First-principles data

At the PET-OMat-S (machine-learned potential) level, tetragonal V2Ti2C3 [#139] shows a conventional cell volume (14 atoms) of 151.1 Å³. At the MS-PBEl level, Pt9Cd2In [P-3m1] shows a conventional cell volume (12 atoms) of 189.7 Å³. According to SevenNet-l3i5 (machine-learned potential), KLaTi2O6 [Fm-3m] has a conventional cell volume (Z = 4) of 486.3 Å³. At the DFT-r2SCAN level, orthorhombic Sn4Cu4Gd3 [#71] shows a conventional cell volume of 460.0 Å³ and a number of atoms in the cell of 22. According to DFT-r2SCAN, KSr2Si3ON5 [P21/c] has a conventional cell volume (Z = 4) of 677.8 Å³. At the DFT-r2SCAN level, tetragonal AlBN2 [#115] shows a conventional cell volume of 64.17 Å³ and a number of formula units Z of 2. According to DFT-PBE, PrNiAs [P63/mmc] has a conventional cell volume of 242.2 Å³ and a number of formula units Z of 4. According to r²SCAN+rVV10, Li6SiAs [P4/mmm] has a conventional cell volume (8 atoms) of 115.4 Å³.